DFT results

Within r2SCAN, AuAg<sub>3</sub>Sr (space group I4mm) is found to have a volume of 23 Å³/atom. AuSb<sub>2</sub>S<sub>2</sub> (space group P2<sub>1</sub>/m) was studied in r²SCAN+rVV10, where its resistivity times mean free path along worst axis equals 496 ×10⁻¹⁶ Ω m². Cs2SnNb6Cl18 (space group R-3) was studied in r²SCAN+rVV10, where its band centre from the valence band top (filled shells, Nb 4d) equals -3.10 eV, its electrons per atom (filled shells, Cl 3p) equals 5.4 and its band centre from the valence band top (filled shells, Cl 3p) equals -4.31 eV. Within HSE06, DyCuBi2 (space group P4/nmm) (remark: 4f levels left out) is found to have a theoretical band gap of 0.0 eV. Within r2SCAN, TaAlO<sub>4</sub> (space group Pbcn) is found to have a highest mode slope of 4.2 cm-1/GPa, a highest mode Gruneisen parameter of 1.28, a least Gruneisen parameter of modes from 50 cm-1 of -0.77 and a bulk modulus of 262 GPa. ordered BiSb<sub>0.5</sub>As<sub>0.5</sub> (space group R3m) was studied in r²SCAN+rVV10, where its plasma frequency equals 2.17 eV, its rms Fermi velocity equals 6.12 ×10⁵ m/s, its resistivity times mean free path equals 69.2 ×10⁻¹⁶ Ω m², its lowest plasma frequency equals 1.99 eV, its highest plasma frequency equals 2.25 eV and its resistivity times mean free path along best axis equals 64.4 ×10⁻¹⁶ Ω m². Sr5Mn5O13 (space group P4/m) was studied in r²SCAN+U, where its magnetic moment equals 0.0 μB/atom. Nb on Zr's site in ZrSnS3 (space group Pnma) (in the growth that favours it most) was studied in r²SCAN+rVV10 with HSE06 band edges, where its formation energy with Fermi level at valence band top (charge +1) equals 0.01 eV, its formation energy with Fermi level at valence band top (charge 0) equals 0.89 eV, its formation energy with Fermi level at valence band top (charge -1) equals 2.09 eV, its formation energy with Fermi level at valence band top (charge -2) equals 3.50 eV and its formation energy with Fermi level at valence band top (charge -3) equals 5.45 eV. Within r²SCAN+U, RhNiKF<sub>5</sub> (space group Imma) is found to have a magnetisation of 0.041 T and a spin polarisation at Fermi level of -85 %. Within r²SCAN+rVV10, the TiAl (110) (P4/mmm)/LaAlO<sub>3</sub> (110) (Pm-3m) interface is found to have a shortest distance across of 1.89 Å and an interface dipole of 0.748 eV. Within r2SCAN, SnMn<sub>2</sub>Zr<sub>2</sub> (space group Cmmm) is found to have a states at Fermi level with spin-orbit coupling of 0.74 per eV per atom. Y3NiZn3 (space group Imm2) was studied in r2SCAN, where its plasma frequency equals 3.25 eV, its rms Fermi velocity equals 3.32 ×10⁵ m/s, its resistivity times mean free path equals 16.6 ×10⁻¹⁶ Ω m², its lowest plasma frequency equals 1.99 eV, its highest plasma frequency equals 4.02 eV and its resistivity times mean free path along best axis equals 11.6 ×10⁻¹⁶ Ω m². Holes in ordered ZnTe<sub>0.25</sub>Se<sub>0.75</sub> (space group P-43m) was studied in HSE06+SOC, where its Seebeck coefficient at 300 K (doping 1e+18 per cm³) equals 481 μV/K, its Seebeck coefficient at 300 K (doping 1e+19 per cm³) equals 286 μV/K, its Seebeck coefficient at 300 K (doping 1e+20 per cm³) equals 117 μV/K and its Seebeck coefficient at 300 K (doping 1e+21 per cm³) equals 36 μV/K. Within r2SCAN, Ca<sub>2</sub>BeSbBi (space group Cmc2<sub>1</sub>) is found to have a theoretical band gap of 0.6 eV. Within r2SCAN, Pt5GaSi (space group P4/mmm) is found to have a permittivity at 633 nm (ε1) of -3.0 and a permittivity at 633 nm (ε2) of 29. RuNiY<sub>2</sub>O<sub>6</sub> (space group P2<sub>1</sub>/c) (T/K = 300) was studied in r²SCAN+U, where its cubic forces at classical thermal displacements percent of harmonic equals 16, its four phonon percent of heat carrying phonons scattering equals 5 and its tunnelling percent of conductivity equals 8.